First-principles data

CuSeO$_4$·5H$_2$O(01-1) slab in #2, H (out of SeH) termination above OH (out of O$_2$H), O (out of OH), H, H (out of OH), O (out of O$_2$H), OH, Se (out of SeH) and H, from the bulk band edges | r2SCAN+rVV10 | surface ionization energy: 6.09 eV
Sr$_3$Ga$_8$ in #71 | r2SCAN | bulk modulus: 51 GPa
rock-salt PbTe in #225, V$_\text{Te}$, growth conditions giving the lowest defect formation energy | r2SCAN+rVV10 with HSE06 band edges (remark: further charges may be stable) | formation energy with Fermi level in mid gap: 1.10 eV
Hg(NH$_2$)Cl in #51 | r2SCAN+rVV10 | mean Bader basin volume (Hg): 22.9 Å³ | mean Bader basin volume (N): 14.3 Å³ | mean Bader basin volume (H): 3.2 Å³ | mean Bader basin volume (Cl): 31.0 Å³
Mo$_2$VSe$_4$Te$_2$ in #156 | HSE06+D3(BJ) (remark: doubtful) | computed band gap: 0.33 eV
Cs$_2$BeCrS$_4$ in #70, temperature: 300 K | r2SCAN+rVV10 | cubic forces at classical thermal displacements percent of harmonic: 20 | four phonon percent of heat carrying phonons scattering: 15 | tunnelling percent of conductivity: 9
Co$_3$Ga/Al$_2$O$_3$ | r2SCAN with HSE06 band edges (remark: a learned potential made the glass; doubtful) | hole barrier: 4.089 eV
ordered Lu$_2$Se$_{2.5}$S$_{0.5}$ in #2, fixed Y$_4$Se$_5$S cell | TPSSh | computed band gap: 2.02 eV
HoZnPO in #166, H$_\text{i}$ | the study of a defect (r2SCAN, against HSE06's band edges) | defect's formation energy in mid-gap, under the growth that favours it: 0.75 eV | formation energy of interstitial H⁺ at the valence-band top: 1.40 eV
Mg$_2$NbVO$_6$ in #146 | r2SCAN+U | computed band gap: 1.44 eV
ordered Hf$_{2.5}$Ti$_{0.5}$In in #139 | r2SCAN | interband ε2 (0.5 eV): 45 | interband ε2 (0.75 eV): 26 | interband ε2 (1 eV): 25 | interband ε2 (1.25 eV): 27 | interband ε2 (1.5 eV): 30 | interband ε2 (2 eV): 23
SrEuZnN2 in I4mm | r2SCAN | magnetisation: 0.91 T | spin polarisation at Fermi level: 94 %
LaFe$_2$Si$_2$(001) slab in #139, Si termination above 2 Fe and, on the other side, La termination above Si | r2SCAN | mean surface energy: 1.50 J/m² | mean tensile surface stress averaged over directions: 0.2 N/m
BSe in #166, (0001) biaxial strain, ε = +2% | r2SCAN+rVV10 | volume: 16.8 Å³ per atom
La3Ni4P4O2 in I4/mmm | r2SCAN | colour CIELAB (L*): 62 | colour CIELAB (a*): 7 | colour CIELAB (b*): -1 | colour CIELAB (C*): 7
CaCu$_3$Ga$_4$ in #123 | r2SCAN | mean Bader basin volume (Ca): 13.9 Å³ | mean Bader basin volume (Cu): 17.2 Å³ | mean Bader basin volume (Ga): 17.2 Å³
CsHS$_2$O$_7$ in #2 | r2SCAN | elastic constant (C44): 4.9 GPa | elastic constant (C55): 5.5 GPa | elastic constant (C66): 7.3 GPa | elastic constant (C14): -3.0 GPa | elastic constant (C15): -0.6 GPa | elastic constant (C16): 1.0 GPa
BaGeF$_6$ in #166 | r2SCAN | field gradient Vzz (Ba): 10.1 ×10²¹ V/m² | field gradient's asymmetry (Ba): 0.00 | quadrupole coupling size (Ba): 57.7 MHz | highest NQR line (Ba): 28.8 MHz | field gradient Vzz (Ge): -1.01 ×10²¹ V/m² | field gradient's asymmetry (Ge): 0.00
Mg7SiN6 in Ibam, electrons | r2SCAN+SOC | Seebeck coefficient at 900 K (doping 1e+18 per cm³): -476 μV/K | Seebeck coefficient at 900 K (doping 1e+19 per cm³): -282 μV/K | Seebeck coefficient at 900 K (doping 1e+20 per cm³): -115 μV/K
P31c Si3N4(10-10) on Fm-3m CaF2(110) | r2SCAN+rVV10 with HSE06 band edges | valence offset (film less substrate): 3.79 eV | conduction offset (film less substrate): 0.44 eV
Zr$_3$NbN in #221 | r2SCAN | wavelength (dip in reflectance): 490 nm | reflectance (dip in reflectance): 52 %
Sr2MnRh4Sn3 in P-4m2 | r2SCAN | sizes of spin moments (with spin-orbit coupling, Mn): 4.02 μB
EuMg(CO$_3$)$_2$ in #148 | r2SCAN | electron mass (in the ab plane): 1.1 m_e | electron mass (along c): 1.2 m_e
Ag2MgGeO4 in I-4 | r2SCAN+SOC (remark: The undoped crystal's own electrons and holes change the coefficient by 10 μV/K or more up to 10¹⁸ per cm³ at 600 K and up to 10²⁰ at 900 K, and the second set's often at heavier doping and lower temperature too. Those values, of which some even have their sign reversed, hang on the gap, and on giving electrons and holes the same relaxation time. r2SCAN usually makes a gap too narrow. HSE06 gives these bands a gap of 1.93 eV) | undoped Seebeck coefficient (a, 600 K): -487 μV/K | undoped Seebeck coefficient (a, 900 K): -344 μV/K | undoped Seebeck coefficient (c, 600 K): -626 μV/K | undoped Seebeck coefficient (c, 900 K): -418 μV/K
LaLuCu$_2$O$_2$Te$_2$ in #99 | HSE06 | lowest optical phonon at the zone centre (negative if imaginary): 46.14 cm⁻¹
Co$_6$ZnGaPb$_4$ in #191 | GAM (remark: doubtful) | magnetic moment: 0.71 μB per atom
ZrTiVCrGe2 in P21/m | r2SCAN | bulk modulus: 127 GPa
Zr$_2$ZnIn$_5$ in #55 | r2SCAN | formation energy: -0.31 eV per atom
GeF$_2$ in #62, holes | r2SCAN+SOC | Seebeck coefficient at 600 K (doping 1e+18 per cm³): 844 μV/K | Seebeck coefficient at 600 K (doping 1e+19 per cm³): 646 μV/K | Seebeck coefficient at 600 K (doping 1e+20 per cm³): 448 μV/K | Seebeck coefficient at 600 K (doping 1e+21 per cm³): 251 μV/K
Sc$_6$NiSb$_2$ in #189, recoil-free γ-ray resonance absorption by antimony-121 | r2SCAN | isomer shift against InSb (Sb): 1.82 mm/s | quadrupole coupling (Sb): 0.78 mm/s | field gradient Vzz (Sb): -1.78 ×10²¹ V/m² | field gradient's asymmetry (Sb): 0.00
TmMn$_6$Ga$_2$Sn$_4$ in #191 | r2SCAN | largest spin moment within a sphere without 4f moments: 3.55 μB | best other order less best altermagnet: -81 meV per magnetic atom
FeH$_2$P$_2$O$_7$ in #15, temperature: 300 K | r2SCAN+U | isochoric heat capacity: 2.23 MJ/(m³ K)